DFT results

MoNb3S7Se [R3m], neutral V_S (site 7 of 7), 36-atom cell, chemical potentials of the pure elements by GAM (remark: doubtful: it includes the strain energy of another functional's geometry) → formation energy 1.3 eV
beryllium vanadium fluoride (BeVF5) [C2/c] by r2SCAN+U → magnetisation 0.28 T
Zr3VSe5Te3 [P3m1] by hybrid DFT (HSE06) → largest spin moment on one atom 1.930 μB
HfAsS [Immm] by DFT (r2SCAN) → interband ε2 (3 eV) 11, interband ε2 (5 eV) 11
wurtzite CuI [P63mc] by r2SCAN+rVV10 shifted to the HSE06 gap → onset of direct absorption at 1 per μm 2.81 eV, calculated onset above band gap 0.05 eV, onset of direct absorption at 10 per μm 4.27 eV, direct absorption at 589 nm 0.00 per μm, efficiency of an ideal solar cell 0.5 μm thick by direct absorption 6.8 %
zirconium titanium palladium phosphide (Zr2TiPd4P4) [Pm] by DFT (r2SCAN) → absorption of a small sphere in water (400 to 700 nm) 13 μm²/μm³, absorption of a small sphere in water (700 to 1350 nm) 3.7 μm²/μm³
amorphous Hf80Lu20 oxynitride with 50% N by r2SCAN+rVV10 (remark: a learned potential made the glass) → density 10.0 g/cm³
potassium tetrasilicate (K2Si4O9) [P63/m] by rVV10 → formation energy -2.7 eV per atom [measured: K2Si4O9 (β): formation enthalpy = -4330.4 kJ/mol, or -2.9921 eV/atom (298 K)]
thallium bismuth uranium telluride (Tl3Bi2UTe6) [C2/m] by r2SCAN+rVV10 → energy above hull 11 meV/atom, cohesive energy 3.27 eV/atom, density 7.97 g/cm³, formation energy with spin-orbit coupling -0.426 eV/atom
lithium neptunium oxide (Li8NpO6) [R-3] by hybrid DFT (HSE06) → calculated band gap 3.7 eV
CuAgGeSe3 [Cc], Se_i, in the growth regime where the defect forms most readily by r2SCAN with HSE06 band edges (remark: further charges may be stable) → formation energy with Fermi level in mid gap 2.09 eV
Sc5AsS4 [Immm] by DFT (PBEsol) → density of states within about 0.2 eV of the Fermi level 0.445 states/eV per atom, shear modulus (Hill average) 59.12 GPa, Young's modulus (Hill average) 149.5 GPa, Poisson's ratio (Hill average) 0.264, longitudinal speed of sound in a polycrystal 6.760 km/s, transverse speed of sound in a polycrystal 3.827 km/s
Sr-Au-Sn compound Sr2Au3Sn [Pmm2] by DFT (r2SCAN) → width of hyperbolic range 0.00 eV, mean interband ε2 from 800 to 2500 nm 23
TaVCS2 [P3m1] by mBEEF (remark: doubtful: it includes the strain energy of another functional's geometry) → formation energy -0.8 eV per atom
pentaborane(9) (B5H9) [I4mm] by r2SCAN+rVV10 → electrons per atom (filled shells, B 2p) 2.4, band centre from the valence band top (filled shells, B 2p) -2.82 eV, electrons per atom (filled shells, H 1s) 0.8, band centre from the valence band top (filled shells, H 1s) -3.36 eV
GeSiN2O [Cc], (010)-oriented surface, 11.3 Å thick film by MS1 → surface ionization energy 6.7 eV
LiCNS [Pnma] by r2SCAN+SOC → calculated widest gap near the Fermi level 4.077 eV, calculated gap between filled and empty levels 4.077 eV
La2Rh2AlSi [P4mm] by hybrid DFT (HSE06) → elastic constant C33 65.88 GPa, elastic constant C44 30.99 GPa, Poisson's ratio (Hill average) 0.232, longitudinal speed of sound in a polycrystal 4.282 km/s, transverse speed of sound in a polycrystal 2.531 km/s, elastic Debye temperature 297.8 K
La-Ir-Cu compound La3Ir2Cu4 [C2/m] by DFT (r2SCAN) (remark: metallic, and in good metals electrons carry most of the heat) → bulk over shear modulus 4.11, longitudinal sound speed 3.56 km/s, transverse sound speed 1.53 km/s, mean sound speed 1.72 km/s, Debye temperature 186 K, minimum lattice thermal conductivity 0.49 W/(m K)
Cu2Ca2AsP [P-6m2] by DFT (r2SCAN) → bulk modulus 75 GPa
C12H8N2O9P2VZn2 [P-1] by hybrid DFT (HSE06) → sizes of the largest moments within atomic spheres (V) 0.70 μB
C13H19NO6 [P21] by r2SCAN+rVV10 → nearest neighbours (H–O) 0.99 Å, nearest neighbours (C–H) 1.08 Å, nearest neighbours (C–O) 1.21 Å, nearest neighbours (C–N) 1.33 Å
CePuVN4 [P-1] by DFT (r2SCAN) → formation energy -1.5 eV per atom
alpha-silver gallium oxide [R-3m], Ag_Ga by DD-RSH-CAM → emission width at 300 K (hole capture at charge -1) 0.51 eV